Calculations on the (011) surface of orthorhombic MnFe6Si (manganese iron silicide) (space group Cmmm, orthorhombic) with r²SCAN yield a surface energy σ of 2.30 J/m^2. Calculations on a (100)-oriented cubic intermetallic Ti3Mn surface (space group Fm-3m, cubic) with r²SCAN yield a surface energy σ of 1.93 J/m^2. With r2SCAN+U, we obtain for the (101) surface of tetragonal KFePdF6 (potassium iron palladium fluoride) (space group I4/mmm, tetragonal) (remark: may be polar) a surface energy σ of 0.66 J/m^2. Calculations on the (10-11) surface of rhombohedral Ti3O2 (titanium oxide) (space group R-3c, rhombohedral) with r²SCAN yield a surface energy σ of 1.89 J/m^2. Calculations on the (10-13) surface of Fe2Co3Al (space group P-3m1) with r²SCAN yield a surface energy σ of 2.76 J/m^2. Calculations on the (110) surface of HfAuIn (space group I4/mmm) (7.2 Å film) with r²SCAN yield a surface energy σ of 1.20 J/m^2. With GGA-PBEsol, we obtain for a (100)-oriented tetragonal Na2 P1 S4 Tl1 surface (space group I-42m, tetragonal) (7.0 Å slab) a surface energy σ of 0.26 J/m^2. Calculations on a (100)-oriented tetragonal As2 Be4 Se3 Si1 surface (space group I-4m2, tetragonal) with r²SCAN yield a surface energy σ of 0.79 J/m^2. Calculations on a (101)-oriented tetragonal intermetallic Ni2CuZn3 surface (space group P4/mmm, tetragonal) (outermost layer NiZn, subsurface CuZn) with r²SCAN yield a surface energy σ of 1.81 J/m^2. With r2SCAN+rVV10, we obtain for a (001)-oriented double perovskite tricalcium tungstate surface a surface energy σ of 1.32 J/m^2. With r2SCAN+U, we obtain for the (121) surface of orthorhombic CuTiO3 (copper(II) titanate) (space group Imm2, orthorhombic) (remark: may be polar) a surface energy σ of 1.09 J/m^2. Calculations on the (010) surface of orthorhombic Sr3Al2Ge2 (strontium aluminum germanide) (space group Immm, orthorhombic) (9.6 Å slab) with HISS (remark: doubtful: it includes the strain energy of another functional's geometry) yield a surface energy σ of 0.84 J/m^2.